Task: estimate the DFT-r2SCAN result for RaPtTeO6 (P312).
Answer: density-of-states mass of conduction electrons 3.1 m_e, CB effective density of states at 300 K 1.3e+20 cm^-3, energy difference between the first and second conduction bands 0.59 eV, effective hole mass 7.5 m_e, hole density-of-states effective mass 12 m_e and effective density of states in the valence band at 300 K 1.1e+21 cm^-3

Task: estimate the r2SCAN+rVV10 result for Y8SnSb3Te4 (R-3m).
Answer: elastic tensor component C11 115 GPa, elastic tensor component C12 33.1 GPa, elastic tensor component C13 47.0 GPa, elastic tensor component C33 96.5 GPa, elastic tensor component C44 55.4 GPa and elastic tensor component C14 -21.0 GPa

Q: What does r2SCAN+rVV10 with HSE06 band edges give for As2S3(010) [P21/c] with a MoP(10-11) [P-6m2] overlayer (remark: this method failed a lab check: a barrier's change between two metals on one substrate)?
A: The n-type Schottky barrier is 1.39 eV and the p-type Schottky barrier is 1.32 eV.

Task: estimate the DFT-PBEsol result for ordered Ba0.5Ca0.5N2 (C2).
Answer: volume 15.0 A^3/atom

Task: estimate the DFT-r2SCAN result for Hf2Fe2Si2C (C2/m).
Answer: plasma energy 2.61 eV, r.m.s. Fermi speed 3.24 ×10⁵ m/s, bulk resistivity × electron mean free path 25.2 ×10⁻¹⁶ Ω m², lowest free-carrier plasma energy 2.23 eV, plasma frequency along the direction where it is highest 3.22 eV and product of resistivity and electron mean free path along the most favourable axis 18.3 ×10⁻¹⁶ Ω m²

Q: What does DD-RSH-CAM give for a Rh substitutional on Si in α-silicon nitride (site 6c at 0.08 0.51 0)?
A: The spectral width of the emission at T = 300 K (e⁻ capture, initial q = 0) is 0.71 eV.

Task: estimate the r2SCAN+rVV10 result for In2CrTe4 (P-3m1).
Answer: calculated band-gap energy 0.00 eV

Q: What does r2SCAN+rVV10 give for RuCl2F5 (P-1)?
A: The net magnetic moment μ is 0.00 μ_B/atom.

Task: estimate the r2SCAN+rVV10 result for BeZrTe (Cmmm).
Answer: R at λ = 450 nm 35 %, R at λ = 550 nm 37 %, R at λ = 633 nm 37 % and R at λ = 650 nm 36 %

Task: estimate the r2SCAN+U result for NaTlUCl6 (P-31c).
Answer: formation energy relative to the convex hull 3 meV atom⁻¹ and ρ_calc 3.80 g/cc

Q: What does MEAM (force field) give for L12 Ni3Co (Pm-3m) (+2.4% biaxial strain in the (001) plane, other dimensions held)?
A: The energy relative to the unstrained structure is 15.82 meV atom⁻¹ and the half-trace of the in-plane stress tensor (compression negative) is 9.059 GPa.

Task: estimate the DFT-r2SCAN result for Ra3In2O5F2 (I4/mmm).
Answer: ρ_calc 8.12 g/cc, ΔE vs. competing phases -2 meV atom⁻¹ and crystal binding energy relative to isolated atoms 4.80 eV per atom

Task: estimate the DFT-r2SCAN result for Ta6W5Ga (Immm).
Answer: mean Bader atomic volume of tantalum 14.9 Å3, mean Bader atomic volume of tungsten 19.1 Å3 and mean Bader atomic volume of gallium 15.9 Å3

Q: What does r2SCAN+rVV10 give for Ba2SrAl2As4 (C2/m)?
A: The G is 25.9 GPa, the Young's modulus (Y) is 64.7 GPa, the ν is 0.25, the ρ_calc is 4.73 g/cc, the K is 42.6 GPa and the universal anisotropy index A^U is 0.49.

Q: What does r2SCAN+rVV10 give for NaGaPaCl6 (P-31c)?
A: The electron effective mass in the ab plane is 31 m_e and the me*[001] is 34 m_e.

Q: What does r2SCAN+DMFT at 600 K with a fixed double counting give for Pd3Te2 (Cmcm)?
A: The magnetic-ion contribution to the states at the poorer edge of the DMFT gap (0 if there is no gap or a wide band sets it) is 0.00 %.

Q: What does MACE-MPA-0 (machine-learned potential) give for Sc4TiTe3 (Pm-3m)?
A: The ΔEf is -0.52 eV per atom.

Q: What does DFT-r2SCAN give for LaMgCuIn (F-43m)?
A: The position of the reflectivity dip is 480 nm and the reflectance at the dip is 51 %.

Task: estimate the DFT-PBEsol result for Co2PdSn4 (R-3m) (+2.25% biaxial strain in the (0001) plane, other dimensions held).
Answer: average DOS within approximately ±0.2 eV of the Fermi level 0.662 states/eV per atom, energy relative to the unstrained structure 14.88 meV atom⁻¹ and half-trace of the in-plane stress tensor (compression negative) 5.352 GPa

Q: What does MS2 give for Cs2NaZnF6 (Fm-3m) (at 4 GPa) (remark: doubtful: the average over energy may be far from the value at the Fermi level itself, and can even change the other way)?
A: The average DOS within approximately ±0.2 eV of the Fermi level is 0.872 states/eV per atom.

Q: What does DFT (LDA) give for ordered PbSe0.5Te0.5 (Pmn21)?
A: The volume is 29.9 A^3/atom.

Task: estimate the r2SCAN + spin-orbit coupling result for p-type transport in Ag2BeGeSe4 (I-4) (remark: The undoped crystal's own electrons and holes change the coefficient by 10 μV/K or more up to 10¹⁸ per cm³ at 900 K, and the second set's often at heavier doping and lower temperature too. Those values hang on the gap, and on giving electrons and holes the same relaxation time. r2SCAN usually makes a gap too narrow. HSE06 gives these bands a gap of 1.63 eV).
Answer: S (300 K, doping 1e+18 cm⁻³) 479 uV/K, S (300 K, doping 1e+19 cm⁻³) 292 uV/K, S (300 K, doping 1e+20 cm⁻³) 163 uV/K and S (300 K, doping 1e+21 cm⁻³) 98 uV/K

Task: estimate the DFT-r2SCAN result for La3Zn2Ga (Cmmm).
Answer: ΔEf -0.43 eV per atom

Q: What does DFT-r2SCAN give for RbC3O3N7 (Pca21)?
A: The K0 is 16 GPa.

Q: What does DFT-r2SCAN give for CuMgTi(PO4)3 (R3c)?
A: The hole effective mass in the ab plane is 2.0 m_e and the hole effective mass along [001] is 13 m_e.

Task: estimate the r2SCAN+U result for FeCr2IrO8 (Cmmm).
Answer: volume 10.0 A^3/atom

Task: estimate the r2SCAN+rVV10 with HSE06 band edges result for an AlN(10-10) [P63mc]/Li2PdO2(001) [Immm] junction, coincidence cell 2.
Answer: hole barrier from AlN into Li2PdO2 0.705 eV and electron barrier from Li2PdO2 into AlN 3.10 eV

Task: estimate the DFT-r2SCAN result for La2YHfN4 (P2/m).
Answer: bandwidth of hyperbolic dispersion 0.00 eV and average imaginary part of the interband relative permittivity (800–2500 nm) 1.1

Task: estimate the DFT-r2SCAN result for SrRh2B2 (I4/mmm).
Answer: ρλ along the worst axis 72.5 ×10⁻¹⁶ Ω m²

Task: estimate the DFT-r2SCAN result for Al3TiN4 (Pm-3m).
Answer: K 272 GPa

Task: estimate the r2SCAN+rVV10 result for Ca2Ag2USe6 (C2/m).
Answer: Ag–Se nearest-neighbor distance 2.59 angstrom, U–Se nearest-neighbor distance 2.71 angstrom and Ca–Se nearest-neighbor distance 2.91 angstrom

Task: estimate the r2SCAN+U result for Cs2RbV3F12 (P-1).
Answer: splitting between the top valence band and the next same-spin band 0.04 eV